## CaTa<sub>2</sub>O<sub>6</sub> in C2/m
GGA-PBE results
M<sub>tot</sub> per f.u.: 0.00 μB

## Ca<sub>3</sub>InO<sub>4</sub> in Pm-3m
r²SCAN results
total magnetic moment per formula unit: 0.00 μB

## Hf19C12Te5 in P2/m
r²SCAN results
magnetic moment: 0.00 μB per formula unit

## NaSrBi6 in Fm-3m
r2SCAN+rVV10 results
magnetic moment: 0.00 μB per formula unit

## Li<sub>2</sub>Mn<sub>2</sub>CoRhSb<sub>2</sub> in P-4m2
r²SCAN results
remark: the magnetic order is undecided
net magnetic moment: 8.06 μB per formula unit

## NiPtZn<sub>2</sub> in P4/mmm
r²SCAN results
net magnetic moment: 0.00 μB/formula unit

## CsAuIn<sub>2</sub>S<sub>4</sub> in P-3m1
r2SCAN+rVV10 results
magnetic moment per formula unit: 0.00 μB

## Ce2SnO2 in I4/mmm
r²SCAN results
M<sub>tot</sub> per f.u.: 0.00 μB

## ZnAlSbTe in Pmn2<sub>1</sub>
r2SCANh results
net magnetic moment: 0.00 μB/formula unit

## Pt<sub>2</sub>HfO<sub>6</sub> in Pnnm
r²SCAN results
total spin moment: 0.00 μB/formula unit

## TiTa<sub>2</sub>Pd<sub>5</sub>Ni<sub>4</sub> in I4/mmm
GGA-PBE results
net magnetisation: 0.00 μB per formula unit

## RuCo4Al2Si3 in Amm2
GGA-PBEsol results
remark: another spin order may be lower
net moment: 2.18 μB/formula unit

## Ca<sub>2</sub>GaReO<sub>6</sub> in P2<sub>1</sub>/c
r²SCAN results
total spin moment per formula unit: 2.0 μB

## PbMg2Se3 in P-3m1
r2SCAN+rVV10 results
net magnetic moment: 0.00 μB/formula unit

## Pd<sub>3</sub>Se<sub>4</sub> in Fd-3m
r²SCAN results
net moment: 0.00 μB/formula unit

## La6SbI8 in R-3
r2SCAN+rVV10 results
net magnetic moment: 0.00 μB per formula unit

## HoWO<sub>4</sub>Cl in C2/m
r²SCAN results
remark: 4f moments left out
M<sub>tot</sub> per f.u.: 0.00 μB

## Ba<sub>3</sub>SiTe<sub>5</sub> in Pna2<sub>1</sub>
r²SCAN results
magnetic moment: 0.00 μB/formula unit

## SrZn<sub>2</sub>Sb<sub>2</sub> in P-3m1
HSE06 results
total magnetic moment: 0.00 μB/formula unit

## chalcopyrite CuGaS2 in I-42d
r²SCAN results
magnetic moment per formula unit: 0.00 μB

## CuNiMn<sub>4</sub>O<sub>8</sub> in F-43m
GGA-PBE results
remark: another spin order may be lower
magnetic moment: 10.99 μB per formula unit

## Na<sub>3</sub>PaSe<sub>4</sub> in P2/c
r2SCAN+rVV10 results
magnetic moment per formula unit: 0.00 μB

## SbSe2 in P-3m1
r2SCAN+rVV10 results
total magnetic moment: 0.00 μB per formula unit

## LuInN<sub>2</sub> in P3m1
r²SCAN results
magnetic moment per formula unit: 0.00 μB